First-principles data

When B20 manganese monosilicide (P2_13) is calculated with r2SCAN, the total magnetic moment per formula unit is 2.03 μB. We ran r2SCAN on Mn2FeCo (Imm2) (remark: another spin order may be lower) and found that its total magnetic moment per formula unit is 11.76 μB. When Mn3WO6 (R-3) is calculated with r²SCANh, the total magnetic moment per formula unit is 0.00 μB. When lead zirconium oxide (R-3) is calculated with r2SCAN, the total magnetic moment per formula unit is 0.00 μB. We ran r2SCAN on MnPt4 (Cmmm) and found that its total magnetic moment per formula unit is 4.94 μB. We ran vdW-DF-cx on NbGa3 (I4/mmm) and found that its total magnetic moment per formula unit is 0.00 μB. When Sr7Cu16ZnO24 (Cm) is calculated with r²SCANh, the total magnetic moment per formula unit is 0.00 μB. When Dy2LuPbB (P4/mmm) is calculated with r2SCAN (remark: 4f moments left out), the total magnetic moment per formula unit is 0.00 μB. When K2Y3Cu4Sn4 (R-3m) is calculated with r²SCAN+rVV10, the total magnetic moment per formula unit is 0.00 μB. When Mn3B10 (C2/m) is calculated with PBEsol (remark: the magnetic order is undecided), the total magnetic moment per formula unit is 0.05 μB. We ran r²SCAN+U+rVV10 on LiMnRuCl6 (P312) and found that its total magnetic moment per formula unit is 0.00 μB. We ran r2SCAN on iron mononitride (F-43m) and found that its total magnetic moment per formula unit is 0.00 μB. When CsCa(OH)3 (P6_3/m) is calculated with r2SCAN, the total magnetic moment per formula unit is 0.00 μB. We ran r2SCAN on Sc3MoN5 (C2/m) and found that its total magnetic moment per formula unit is 0.00 μB. When Hf3Pt2FeAl3 (P-62m) is calculated with r2SCAN (remark: another spin order may be lower), the total magnetic moment per formula unit is 1.16 μB. When Y3Si5 (P-62m) is calculated with r2SCAN, the total magnetic moment per formula unit is 0.00 μB.